Formula & Symmetry & Functional & Theoretical band gap Eg [eV] \\
\hline
GaAlAs2 & R3m & GW (G₀W₀@r²SCAN) & 2.07 \\